Simulation summary

With PBE+D3(BJ), we obtain for Sn3SiGe4 in P3m1 a volume of the conventional unit cell of 217.9 Å³, a number of formula units Z of 1 and a volume per atom of 27.24 Å³.